Within r²SCAN, Sc2FeRu3 in No. 166 is found to have a permittivity at 633 nm (ε1) of -12 and a permittivity at 633 nm (ε2) of 36.
α-titanium in No. 194 was studied in r²SCAN, where its compliances at 0 K (S11 + S12) equals 4.64 1/TPa, its compliances at 0 K (S13) equals -1.78 1/TPa and its compliances at 0 K (S33) equals 6.50 1/TPa.
Within r²SCAN, NbW2Ir3 in No. 123 is found to have a permittivity at 633 nm (ε1) of 9.4 and a permittivity at 633 nm (ε2) of 29.
Ba3Ag2In9 in No. 71 was studied in r²SCAN (remark: metallic, and in good metals electrons carry most of the heat), where its bulk over shear modulus equals 1.59, its longitudinal sound speed equals 3.31 km/s, its transverse sound speed equals 1.94 km/s, its mean sound speed equals 2.15 km/s, its Debye temperature equals 210 K and its minimum lattice thermal conductivity equals 0.43 W/(m K).
Within GGA-PBEsol, C substituting for N (next to 3 Hf and 3 Nb) in Hf2NbCr2N5 in R3m (1 in 20) is found to have a density of states within about 0.4 eV of the Fermi level of 0.401 states/eV per atom, a spin polarisation near the Fermi level of 14.02 %, a net spin moment of the cell of 18.2 μB and a largest spin moment on one atom of 2.139 μB.
molybdenum nitride trichloride (MoNCl3) in No. 2 was studied in r2SCAN+rVV10, where its mean Bader basin volume (Mo) equals 11.1 Å³, its mean Bader basin volume (N) equals 15.0 Å³ and its mean Bader basin volume (Cl) equals 30.5 Å³.
YRuVO6 in No. 53 was studied in r²SCAN, where its volume equals 12.2 Å³/atom.
Tl on Pb's site in alpha-PbO in P4/nmm was studied in DD-RSH-CAM (remark: further charges may be stable), where its zero phonon line (electron capture at charge 0) equals 1.71 eV, its relaxation energy (electron capture at charge 0) equals 0.66 eV, its mean phonon energy (electron capture at charge 0) equals 42 meV, its lower bound on the Huang Rhys factor (electron capture at charge 0) equals 15.7, its classical barrier to nonradiative capture (electron capture at charge 0) equals 0.41 eV and its emission peak if radiative (electron capture at charge 0) equals 1.04 eV.
Within r²SCAN, TaFe4 in I4/m is found to have an elastic constant (C16) of 5.7 GPa.
Within r2SCAN shifted to the HSE06 gap, scandium phosphate (ScPO4) in No. 63 is found to have a refractive index at 589 nm (along a) of 1.71, a refractive index at 589 nm (along b) of 1.80 and a refractive index at 589 nm (along c) of 1.76.
Within r²SCAN, Sm2Mn3Sb4S12 in No. 2 is found to have an elastic constant (C44) of 27.8 GPa, an elastic constant (C55) of 21.4 GPa, an elastic constant (C66) of 28.0 GPa, an elastic constant (C14) of 1.2 GPa, an elastic constant (C15) of -13.0 GPa and an elastic constant (C16) of -4.0 GPa.
Within r2SCAN + SOC, electrons in Sc2(SO4)3 in R-3c (remark: The electrons are so heavy that they may hop rather than move in bands, which the calculation assumes) is found to have a highest power factor over relaxation time (300 K) of 4.0 ×10¹⁰ W/(m K² s), a highest power factor over relaxation time (600 K) of 5.9 ×10¹⁰ W/(m K² s) and a highest power factor over relaxation time (900 K) of 6.3 ×10¹⁰ W/(m K² s).